First-principles data

SiSe2 (I-42d), N on Se's site | r2SCAN+rVV10 with HSE06 band edges (remark: further charges may be stable) | zero phonon line (electron capture at charge 0): 2.71 eV | relaxation energy (electron capture at charge 0): 0.36 eV | mean phonon energy (electron capture at charge 0): 37 meV | lower bound on the Huang Rhys factor (electron capture at charge 0): 9.7 | classical barrier to nonradiative capture (electron capture at charge 0): 3.82 eV | emission peak if radiative (electron capture at charge 0): 2.35 eV
La$_3$AgO$_6$ (P2/m, no. 10), V$_{\mathrm{La}}$, 2n site at (0.39, 0.5, 0.23) | r2SCAN with HSE06 band edges (remark: further charges may be stable) | zero phonon line (electron capture at charge +1): 1.36 eV | relaxation energy (electron capture at charge +1): 0.77 eV | mean phonon energy (electron capture at charge +1): 65 meV | lower bound on the Huang Rhys factor (electron capture at charge +1): 11.8 | classical barrier to nonradiative capture (electron capture at charge +1): 0.12 eV | emission peak if radiative (electron capture at charge +1): 0.60 eV
MgGe2O5 (P-1), Mg on Ge's site, site 1b at 0 0 0.5 | r2SCAN with HSE06 band edges | zero phonon line (electron capture at charge -1): 3.03 eV | relaxation energy (electron capture at charge -1): 1.28 eV | mean phonon energy (electron capture at charge -1): 62 meV | lower bound on the Huang Rhys factor (electron capture at charge -1): 20.5 | emission peak if radiative (electron capture at charge -1): 1.75 eV
Mg$_6$ZrO$_8$ (Fm$\bar{3}$m, no. 225), O$_{\mathrm{i}}$ | r2SCAN with HSE06 band edges (remark: further charges may be stable; The perfect crystal gains by a distortion that a defect or a carrier set off in another calculation, so it is probably unstable at 0 K, and these numbers are for the undistorted form) | zero phonon line (hole capture at charge -2): 3.75 eV | relaxation energy (hole capture at charge -2): 1.67 eV | mean phonon energy (hole capture at charge -2): 55 meV | lower bound on the Huang Rhys factor (hole capture at charge -2): 30.0 | classical barrier to nonradiative capture (hole capture at charge -2): 0.65 eV | emission peak if radiative (hole capture at charge -2): 2.08 eV
K4GeSe4 (P-43n), Al on Ge's site, site 6c at 0.25 0.5 0 | r2SCAN+rVV10 with HSE06 band edges | zero phonon line (electron capture at charge 0): 2.25 eV | relaxation energy (electron capture at charge 0): 0.92 eV | mean phonon energy (electron capture at charge 0): 21 meV | lower bound on the Huang Rhys factor (electron capture at charge 0): 42.8 | classical barrier to nonradiative capture (electron capture at charge 0): 0.49 eV | emission peak if radiative (electron capture at charge 0): 1.34 eV
Mg$_3$ZnO$_4$ (Cmmm, no. 65), V$_{\mathrm{Zn}}$ | r2SCAN with HSE06 band edges | zero phonon line (electron capture at charge -1): 3.92 eV | relaxation energy (electron capture at charge -1): 1.23 eV | mean phonon energy (electron capture at charge -1): 63 meV | lower bound on the Huang Rhys factor (electron capture at charge -1): 19.5 | classical barrier to nonradiative capture (electron capture at charge -1): 1.48 eV | emission peak if radiative (electron capture at charge -1): 2.70 eV
germanium nitride (P31c, no. 159), Si$_{\mathrm{N}}$, 6c (0.0, 0.68, 0.04) | r2SCAN with HSE06 band edges | zero phonon line (hole capture at charge -1): 2.24 eV | relaxation energy (hole capture at charge -1): 0.66 eV | mean phonon energy (hole capture at charge -1): 51 meV | lower bound on the Huang Rhys factor (hole capture at charge -1): 13.0 | emission peak if radiative (hole capture at charge -1): 1.58 eV
scheelite-type calcium molybdate, V$_{\mathrm{O}}$ | r2SCAN with HSE06 band edges (remark: further charges may be stable) | zero phonon line (electron capture at charge +2): 2.51 eV | relaxation energy (electron capture at charge +2): 1.24 eV | mean phonon energy (electron capture at charge +2): 55 meV | lower bound on the Huang Rhys factor (electron capture at charge +2): 22.5 | classical barrier to nonradiative capture (electron capture at charge +2): 0.32 eV | emission peak if radiative (electron capture at charge +2): 1.27 eV